Compound  Symmetry  Functional  Reflectance (λ = 450 nm) [%]  Reflectance (λ = 550 nm) [%]  Reflectance (λ = 633 nm) [%]  Reflectance (λ = 650 nm) [%]
Sc8CAs3S3  R-3m  DFT-r2SCAN  35  30  26  25
Sc6MgTe2  P-62m  DFT-r2SCAN  42  42  49  51
Sc6GaAs2Se3  C2/m  DFT-r2SCAN  33  33  37  37
PbAm2O2  I4/mmm  DFT-r2SCAN  24  50  56  56
MgCu2-type SrAl2  -  DFT-r2SCAN  59  55  62  62
Ir2InB2  I4/mmm  DFT-r2SCAN  42  44  42  42
Sc4Zr3TaN8  R-3m  DFT-r2SCAN  9  77  86  86
Sm2Ni2In  Cmmm  DFT-r2SCAN  51  54  57  57
Ca4InGe3  Pmm2  DFT-r2SCAN  49  40  39  39
Hf2TaC3  Pnma  DFT-r2SCAN  37  31  26  26
Ti3RhAl2N  Fd-3m  DFT-r2SCAN  46  48  55  56
Ti2PtCu2AuZn2  P-4m2  DFT-r2SCAN  40  48  52  52
Ca3Cu2In4  C2/m  DFT-r2SCAN  48  65  68  67
Hf5AlPb2  I4/mcm  DFT-r2SCAN  47  43  48  49
Ta2RhAu  Pmmm  DFT-r2SCAN  51  59  60  61
K3Cu8Se6  C2/m  DFT-r2SCAN  23  26  24  24